DFT results

crystal  space group  system  theory  remark  result
Sn3Pd12Ge  No. 123  -  DFT-r2SCAN  -  V/N 15.7 Å³ per atom
AuNiSb4  No. 14  -  DFT-r2SCAN  metallic, and in good metals electrons carry most of the heat  bulk/shear modulus ratio 1.96; longitudinal wave velocity 4.06 km s⁻¹; transverse speed of sound 2.24 km s⁻¹; average sound speed v_avg 2.49 km s⁻¹; characteristic Debye temperature Θ 262 K; theoretical minimum κL 0.59 W/m-K
In2PoS4  No. 87  -  r2SCAN+rVV10  -  m* of holes parallel to the (001) plane 1.9 m₀; hole eff. mass (c direction) 2.0 m₀
CrAgTeO6  No. 9  -  DFT-r2SCAN  -  formation energy per atom -1.19 eV/atom
Cd4SeTe3  No. 6  biaxial ε∥ = -1.5%, (001) plane  DFT-HSE06  -  maximum first-shell Te–neighbour separation r_max 2.861 Å; strain perpendicular to the (001) plane 1.513 %
Al4InAu3La2  No. 115  -  DFT-r2SCAN  -  K0 96 GPa
Ga2Sr3O6  No. 148  -  DFT-HSE06  -  formation energy per atom -2.46 eV/atom
ZnCd2MgTe4  No. 82  Al dopant on a Zn site (Al_Zn), at the allowed chemical potentials that minimize its formation energy  r2SCAN+rVV10 with HSE06 band edges  -  defect formation energy at the valence band maximum (q = +1) -1.14 eV; defect formation energy at the valence band maximum (q = 0) 0.98 eV; defect formation energy at the valence band maximum (q = -1) 3.42 eV